r2SCAN+U gives Ta3CrBa4O12 (Im-3m, #229) a d_NN(Ta–O) of 2.01 angstrom, a d_NN(Cr–O) of 2.05 angstrom and a d_NN(Ba–O) of 2.87 angstrom.
r2SCAN+rVV10 gives calcium chlorite (Ccce, #68) (at 300 K) a κ_lat of 4.1 W/(m·K), a κ_L (isotopically pure) of 4.2 W/(m·K), a phonon thermal conductivity for a grain size of 100 nm of 3.3 W/(m·K), a lattice component of thermal diffusivity of 1.8 mm²/s, a C_V per unit volume of 2.32 MJ/(m³ K) and an anharmonic phonon linewidth as a percentage of phonon frequency (weighted by heat capacity) of 2.3.
r2SCAN+rVV10 predicts that FeSb2Se4 (C2/m, #12) has a slope of E_g versus pressure of -15.1 meV/GPa, a calculated volume deformation potential of the band gap a_V of 0.41 eV, a calculated logarithmic volume derivative of the minimum direct bandgap of 1.09 eV, a slope of ln(magnetic moment) vs. ln(volume) of 0.11 and a bulk modulus of 26.9 GPa.
r2SCAN+rVV10 gives SnTl2K2Br6 (C2/m, #12) an atomic volume of 37 Å³ per atom.
HSE06+SOC gives holes in Dion–Jacobson perovskite Nb3Sr2RbO10 a thermopower S with 1e+18 carriers/cm³ at 300 K of 758 μV K⁻¹, a thermopower S with 1e+19 carriers/cm³ at 300 K of 560 μV K⁻¹, a thermopower S with 1e+20 carriers/cm³ at 300 K of 362 μV K⁻¹ and a thermopower S with 1e+21 carriers/cm³ at 300 K of 165 μV K⁻¹.
r2SCAN+rVV10 predicts that PtRb2Te2 (Immm, #71) (at 300 K) has a median group velocity of heat-carrying phonons along the direction of highest thermal conductivity of 2.0 km s⁻¹ and a median relaxation time τ of the heat carriers in the direction of maximum thermal conductivity of 10 ps.
r2SCAN+SOC predicts that TlSc3C (Pm-3m, #221) (remark: The undoped crystal's own electrons and holes change the coefficient by 10 μV/K or more up to 10²⁰ per cm³ at 300 K, up to 10²⁰ at 600 K and up to 10²¹ at 900 K, and the second set's often at heavier doping and lower temperature too. Those values, of which some even have their sign reversed, hang on the overlap, and on giving electrons and holes the same relaxation time. r2SCAN can close a real gap. HSE06 gives these bands no gap) has a σ/τ at zero doping and T = 300 K of 4.2 ×10¹⁸ per Ω m s, a σ/τ at zero doping and T = 600 K of 8.2 ×10¹⁸ per Ω m s and a σ/τ at zero doping and T = 900 K of 14 ×10¹⁸ per Ω m s.
DFT (r2SCAN) gives a FeV2Ge(100) slab (Ama2, #40) (top layer half a layer of V, then VFeGe) a work function Φ of 3.8 eV.